First-principles data

Within GGA-PBEsol, tetragonal CaTiO3 (I4/mcm) is found to have a volume of the unit cell of 221.5 Å³ and a number of atoms in the cell of 20.
Within r²SCAN, Pb$_{2}$AlNbO$_{6}$ (#123) is found to have a volume of the unit cell of 122.1 Å³ and a number of formula units Z of 1.
Within EAM (force field), CoPdNi$_{5}$ (#44) is found to have a volume of the unit cell (14 atoms) of 162.4 Å³.
FeAl$_{2}$O$_{4}$ (#227) was studied in MACE-MPA-0 (machine-learned potential), where its volume of the unit cell equals 563.3 Å³, its number of atoms in the cell equals 56 and its volume per atom equals 10.06 Å³.
Within r2SCAN+U, Mg7Mn5V4O16 (P-4m2) is found to have a volume of the unit cell of 321.9 Å³, a number of atoms in the cell of 32 and a volume per atom of 10.06 Å³.
WMo$_{2}$ (#69) was studied in CHGNet 0.3.0 (machine-learned potential), where its volume of the unit cell (Z = 4) equals 192.6 Å³.
TaRu$_{3}$ (#221) was studied in GGA-PBE, where its volume of the unit cell equals 59.01 Å³ and its number of atoms in the cell equals 4.
Within optPBE-vdW, 8H-ZnS is found to have a volume of the unit cell (Z = 8) of 327.0 Å³.
KNiCoTe$_{2}$ (#119) was studied in r2SCAN+rVV10, where its volume of the unit cell equals 237.2 Å³, its number of formula units Z equals 2 and its volume per atom equals 23.72 Å³.
Ca$_{3}$Al$_{2}$O$_{6}$ (#146) was studied in HSE, where its volume of the unit cell (hexagonal axes) equals 1370 Å³, its number of atoms in the cell equals 99 and its volume per atom equals 13.84 Å³.
Within r2SCAN+rVV10, NaTl$_{2}$O$_{2}$F$_{3}$ (#166) is found to have a volume of the unit cell (hexagonal axes) of 385.0 Å³, a number of atoms in the cell of 24 and a volume per atom of 16.04 Å³.
Within GGA-PBEsol, FeCo$_{5}$Zn$_{2}$ (#139) is found to have a volume of the unit cell of 177.2 Å³ and a number of atoms in the cell of 16.
Within MACE-MPA-0+D3(BJ) (machine-learned potential), AgCl (P63mc) is found to have a volume of the unit cell (4 atoms) of 107.0 Å³.
InGa7Se8 (P3m1) was studied in PBE+D3(BJ), where its volume of the unit cell equals 400.1 Å³ and its number of formula units Z equals 1.
Within r²SCAN, BaCuCl (#129) is found to have a volume of the unit cell (6 atoms) of 193.3 Å³ and a volume per atom of 32.21 Å³.
Within MACE-MPA-0 (machine-learned potential), Sn$_{2}$STe (#123) is found to have a volume of the unit cell of 116.5 Å³ and a number of formula units Z of 1.
Within GGA-PBEsol, CaPtSb$_{2}$ (#129) is found to have a volume of the unit cell (8 atoms) of 188.6 Å³ and a volume per atom of 23.57 Å³.
Zr$_{3}$FeAl$_{3}$Si$_{2}$ (#189) was studied in PET-OMat-S (machine-learned potential), where its volume of the unit cell equals 149.0 Å³ and its number of formula units Z equals 1.
ScHfAl$_{4}$ (#216) was studied in GGA-PBEsol, where its volume of the unit cell (Z = 4) equals 414.8 Å³.
CsNa$_{2}$Mn$_{3}$As$_{3}$ (#129) was studied in r²SCAN, where its volume of the unit cell equals 423.4 Å³, its number of atoms in the cell equals 18 and its volume per atom equals 23.52 Å³.
YHf$_{3}$N$_{4}$ (#166) was studied in r²SCAN, where its volume of the unit cell (hexagonal axes, Z = 3) equals 293.0 Å³.
Al$_{2}$RuO$_{5}$ (#15) was studied in r²SCAN, where its volume of the unit cell equals 304.3 Å³, its number of atoms in the cell equals 32 and its volume per atom equals 9.510 Å³.
NbWO5(ClO2) (P1) was studied in r2SCAN+rVV10, where its volume of the unit cell (10 atoms) equals 143.4 Å³.
SrGaSnH (#156) was studied in GGA-PBE, where its volume of the unit cell (4 atoms) equals 90.59 Å³.